Fm-3m GeTe(100) on R-3m AgScO2(01-12) by r2SCAN+rVV10 with HSE06 band edges → valence band offset Ev(GeTe) − Ev(AgScO2) 2.62 eV, conduction band offset Ec(GeTe) − Ec(AgScO2) -0.62 eV
Cmc21 SrBi2Ta2O9(100)/I-42d ZnGeP2(100) heterojunction by r2SCAN+rVV10 with HSE06 band edges → valence band offset Ev(SrBi2Ta2O9) − Ev(ZnGeP2) -2.85 eV, conduction band offset Ec(SrBi2Ta2O9) − Ec(ZnGeP2) -0.98 eV
Pmc21 ScAlN2(010) [wurtzite (10-10)] on Pm-3m CsCl(110) by r2SCAN+rVV10 with HSE06 band edges → valence band offset Ev(ScAlN2) − Ev(CsCl) 4.15 eV, conduction band offset Ec(ScAlN2) − Ec(CsCl) 1.77 eV
P-3m1 SnS2(0001)/R3m MoS2(0001) heterojunction by r2SCAN+rVV10 with HSE06 band edges → valence band offset Ev(SnS2) − Ev(MoS2) -1.62 eV, conduction band offset Ec(SnS2) − Ec(MoS2) -0.75 eV
R-3m Bi2Te2S(0001) on C2/m AlNbO4(001) by r2SCAN+rVV10 with HSE06 band edges → valence band offset Ev(Bi2Te2S) − Ev(AlNbO4) 3.07 eV, conduction band offset Ec(Bi2Te2S) − Ec(AlNbO4) -1.82 eV
Fm-3m ZrO2(111) on Pnma SnSe(100) by r2SCAN+rVV10 with HSE06 band edges → valence band offset Ev(ZrO2) − Ev(SnSe) -3.10 eV, conduction band offset Ec(ZrO2) − Ec(SnSe) 0.912 eV
Cc Cu2SiSe3(010)/P-3m1 BaMg2As2(0001) heterojunction by r2SCAN+rVV10 with HSE06 band edges → valence band offset Ev(Cu2SiSe3) − Ev(BaMg2As2) -0.02 eV, conduction band offset Ec(Cu2SiSe3) − Ec(BaMg2As2) -0.18 eV
P2/c ZnWO4(111) on P21/c ZrO2(11-1) by r2SCAN+rVV10 with HSE06 band edges → valence band offset Ev(ZnWO4) − Ev(ZrO2) -0.16 eV, conduction band offset Ec(ZnWO4) − Ec(ZrO2) -1.01 eV
P4/nmm NaMgAs(101)/I4/mmm Ba2ZnN2(101) heterojunction by r2SCAN+rVV10 with HSE06 band edges → valence band offset Ev(NaMgAs) − Ev(Ba2ZnN2) 0.39 eV, conduction band offset Ec(NaMgAs) − Ec(Ba2ZnN2) 0.96 eV
Fm-3m BaTe(100) on Pa-3 MgTe2(100) by r2SCAN+rVV10 with HSE06 band edges → valence band offset Ev(BaTe) − Ev(MgTe2) -0.133 eV, conduction band offset Ec(BaTe) − Ec(MgTe2) 0.169 eV
F-43m ZnS(110)/P4/nmm AgLaOS(001) heterojunction by r2SCAN+rVV10 with HSE06 band edges → valence band offset Ev(ZnS) − Ev(AgLaOS) -1.13 eV, conduction band offset Ec(ZnS) − Ec(AgLaOS) -0.120 eV
Fm-3m Ba2MgWO6(110)/P-4m2 Si3Ge(112) [diamond structure (110)] heterojunction by r2SCAN+rVV10 with HSE06 band edges → valence band offset Ev(Ba2MgWO6) − Ev(Si3Ge) -3.89 eV, conduction band offset Ec(Ba2MgWO6) − Ec(Si3Ge) -0.42 eV
P-4m2 AlGaAs2(112) [zincblende (110)]/I-42d CdSnP2(110) heterojunction, coincidence cell 3 by r2SCAN+rVV10 with HSE06 band edges (remark: not checked against measurements) → valence band offset Ev(AlGaAs2) − Ev(CdSnP2) 0.05 eV, conduction band offset Ec(AlGaAs2) − Ec(CdSnP2) 0.60 eV
R-3m MgAl2Se4(0001) on F-43m ZnSe(111)A by r2SCAN+rVV10 with HSE06 band edges → valence band offset Ev(MgAl2Se4) − Ev(ZnSe) -0.673 eV, conduction band offset Ec(MgAl2Se4) − Ec(ZnSe) -1.06 eV
P63/m Ba4Ta2O9(10-12)/F-43m TbNiSb(100) heterojunction by r2SCAN+rVV10 with HSE06 band edges (remark: 4f levels left out) → valence band offset Ev(Ba4Ta2O9) − Ev(TbNiSb) -3.47 eV, conduction band offset Ec(Ba4Ta2O9) − Ec(TbNiSb) 1.69 eV
P4/mbm KAlF4(001)/I-42d CuBS2(101) heterojunction by r2SCAN+rVV10 with HSE06 band edges → valence band offset Ev(KAlF4) − Ev(CuBS2) -4.12 eV, conduction band offset Ec(KAlF4) − Ec(CuBS2) 2.85 eV